DFT results

Within r2SCAN+U, FeMnMg₆O₈ [P4/mmm] is found to have an average volume of magnesium atoms by Bader partitioning of 4.6 Å³, an average volume of manganese atoms by Bader partitioning of 8.9 Å³, an average volume of iron atoms by Bader partitioning of 8.8 Å³ and an average volume of oxygen atoms by Bader partitioning of 13.8 Å³.

Pb₄K₂Si₈O₂₁ [P-1] was studied in DFT-r2SCAN, where its average volume of potassium atoms by Bader partitioning equals 20.4 Å³, its average volume of lead atoms by Bader partitioning equals 26.1 Å³, its average volume of silicon atoms by Bader partitioning equals 2.8 Å³ and its average volume of oxygen atoms by Bader partitioning equals 17.1 Å³.